{"compound": "SrNiSi2", "space_group": "C2/m", "method": "HSE06", "cell volume (Z = 2) [Å³]": 151.6}
{"compound": "Ba5Si", "space_group": "P4/mmm", "method": "PBEsol", "cell volume [Å³]": 286.6, "number of formula units Z": 1, "volume per atom [Å³]": 47.77}
{"compound": "NbPd", "space_group": "P4/mmm", "method": "r2SCAN", "cell volume (Z = 1) [Å³]": 32.18}
{"compound": "CsCa4As3", "space_group": "P4/mmm", "method": "MS0", "cell volume [Å³]": 298.3, "number of formula units Z": 1, "volume per atom [Å³]": 37.29}
{"compound": "Sc3TiRh4SbTe3", "space_group": "P-43m", "method": "r2SCAN+rVV10", "cell volume (12 atoms) [Å³]": 240.1, "volume per atom [Å³]": 20.01}
{"compound": "Fe3Zn", "space_group": "Cmmm", "method": "PET-OMat-S (machine-learned potential)", "cell volume [Å³]": 88.36, "number of formula units Z": 2}
{"compound": "Tl2SnF4", "space_group": "Fmm2", "method": "vdW-DF-cx", "cell volume (Z = 4) [Å³]": 568.1}
{"compound": "C10H10BrClN2OS", "space_group": "P-1", "method": "r2SCAN+rVV10", "cell volume [Å³]": 579.8, "number of atoms in the cell": 52}
{"compound": "RuCo3N", "space_group": "C2", "method": "PBE", "cell volume [Å³]": 221.2, "number of atoms in the cell": 20}
{"compound": "PtAu2", "space_group": "C2/m", "method": "PBEsol", "cell volume (12 atoms) [Å³]": 195.5}
{"compound": "Ir2ZrIn", "space_group": "Pmmm", "method": "r2SCAN", "cell volume (4 atoms) [Å³]": 69.00, "volume per atom [Å³]": 17.25}
{"compound": "TaBGe2", "space_group": "P3m1", "method": "PET-OMat-S (machine-learned potential)", "cell volume [Å³]": 69.78, "number of atoms in the cell": 4}
{"compound": "zirconium", "space_group": "Fm-3m", "method": "rev-vdW-DF2", "cell volume [Å³]": 91.57, "number of atoms in the cell": 4}
{"compound": "lithium cobalt phosphate", "space_group": "I-4", "method": "PBEsol", "cell volume (14 atoms) [Å³]": 165.2}
{"compound": "orthorhombic palladium disulfide", "space_group": "Pbca", "method": "rVV10", "cell volume [Å³]": 237.7, "number of atoms in the cell": 12}
{"compound": "RhPt", "space_group": "P4/nmm", "method": "r2SCAN", "cell volume [Å³]": 58.04, "number of formula units Z": 2, "volume per atom [Å³]": 14.51}
{"compound": "silicon ditelluride", "space_group": "I-42d", "method": "r2SCAN", "cell volume [Å³]": 3311, "number of atoms in the cell": 48, "volume per atom [Å³]": 68.98}
{"compound": "GeSi3O8", "space_group": "C2/m", "method": "PET-MAD-S 1.6 (machine-learned potential)", "cell volume (24 atoms) [Å³]": 195.8}
{"compound": "Mn4Fe3Ni", "space_group": "P4/mmm", "method": "MEAM (force field)", "cell volume [Å³]": 95.47, "number of formula units Z": 1}
{"compound": "In2GaN3", "space_group": "I4/mmm", "method": "PBE", "cell volume [Å³]": 145.1, "number of atoms in the cell": 12, "volume per atom [Å³]": 12.09}
{"compound": "Li6PN", "space_group": "R-3m", "method": "r2SCAN+rVV10", "cell volume (hexagonal axes) [Å³]": 281.8, "number of atoms in the cell": 24}
{"compound": "BaCaMgTe3", "space_group": "C2/m", "method": "r2SCAN+rVV10", "cell volume [Å³]": 824.6, "number of atoms in the cell": 24}
{"compound": "Cd2SSe", "space_group": "R-3m", "method": "PW91", "cell volume (hexagonal axes, 12 atoms) [Å³]": 266.5}
{"compound": "manganite (manganese oxyhydroxide)", "method": "PBEsol", "cell volume (16 atoms) [Å³]": 129.9}
{"compound": "BaRuRhAs2", "space_group": "I-4m2", "method": "r2SCAN", "cell volume (10 atoms) [Å³]": 215.1}
{"compound": "Ca2MgGe2O7", "space_group": "P-421m", "method": "r2SCAN", "cell volume [Å³]": 327.6, "number of formula units Z": 2}
{"compound": "KBa3Ir2NbO12", "space_group": "R3m", "method": "r2SCAN", "cell volume (hexagonal axes, Z = 3) [Å³]": 779.8}
{"compound": "SnSiGe2", "space_group": "R3m", "method": "PBE", "cell volume (hexagonal axes) [Å³]": 309.6, "number of formula units Z": 3}
{"compound": "Ga5P2As2Sb", "space_group": "R3m", "method": "r2SCAN", "cell volume (hexagonal axes, 30 atoms) [Å³]": 686.1, "volume per atom [Å³]": 22.87}
{"compound": "Ta2W3N5", "space_group": "P-6m2", "method": "PBE", "cell volume (10 atoms) [Å³]": 106.0}
{"compound": "LaAsTe", "space_group": "Pnma", "method": "r2SCAN", "cell volume [Å³]": 347.0, "number of atoms in the cell": 12}
{"compound": "ScWB3", "space_group": "Cmcm", "method": "r2SCAN", "cell volume (20 atoms) [Å³]": 198.6}